Ni3In2Sn3 [R-3m] by PBEsol+DMFT -> coefficient of the T-linear term in the electronic heat capacity 10.520 mJ/(mol K²)
Y₄Pd₂ZnGa [R3̄m, #166] by PBEsol+DMFT -> coefficient of the T-linear term in the electronic heat capacity 12.744 mJ/(mol K²)
Ni$_{7}$CoB$_{4}$ [No. 38], +2% strain along [001], no Poisson relaxation by PBEsol+DMFT -> coefficient of the T-linear term in the electronic heat capacity 29.09 mJ/(mol K²)
Al$_{2}$Cu$_{8}$Pt$_{3}$Co [No. 6] by PBEsol+DMFT -> coefficient of the T-linear term in the electronic heat capacity 38.82 mJ/(mol K²)
ScRhAu2 [I4/mmm], (100) surface, 3.9 Å film by PBEsol+DMFT -> coefficient of the T-linear term in the electronic heat capacity 4.024 mJ/(mol K²)
Fe$_{5}$BGe$_{2}$ [No. 140] by PBEsol+DMFT -> coefficient of the T-linear term in the electronic heat capacity 88.80 mJ/(mol K²)
RuZr$_{2}$Si$_{2}$ [No. 71], +0.5% axial strain in the [001] direction by PBEsol+DMFT -> coefficient of the T-linear term in the electronic heat capacity 6.870 mJ/(mol K²)
Cu2Co2PtNi [P4/mmm] by PBEsol+DMFT -> coefficient of the T-linear term in the electronic heat capacity 129.36 mJ/(mol K²)
NiBaSi$_{2}$ [No. 11] by PBEsol+DMFT -> coefficient of the T-linear term in the electronic heat capacity 6.740 mJ/(mol K²)
K3MoS4 [I-43m] by PBEsol+DMFT -> coefficient of the T-linear term in the electronic heat capacity 24.704 mJ/(mol K²)
MoPt2-type Pt$_{2}$V [No. 71], -0.75% isotropic strain within the (010) plane by PBEsol+DMFT -> coefficient of the T-linear term in the electronic heat capacity 5.850 mJ/(mol K²)
Re$_{6}$V$_{5}$Si [No. 65] by PBEsol+DMFT -> coefficient of the T-linear term in the electronic heat capacity 14.30 mJ/(mol K²)
Al$_{4}$AgCuCo$_{4}$ [No. 6] by PBEsol+DMFT -> coefficient of the T-linear term in the electronic heat capacity 38.10 mJ/(mol K²)
Sr2RuAlS6 [Fm-3m] by PBEsol+DMFT -> coefficient of the T-linear term in the electronic heat capacity 31.73 mJ/(mol K²)
VCsTe$_{3}$ [No. 20], lattice parameters set to CsVSe$_{3}$ values by PBEsol+DMFT -> coefficient of the T-linear term in the electronic heat capacity 3.700 mJ/(mol K²)
CoVTa$_{2}$ [No. 71] by PBEsol+DMFT -> coefficient of the T-linear term in the electronic heat capacity 12.604 mJ/(mol K²)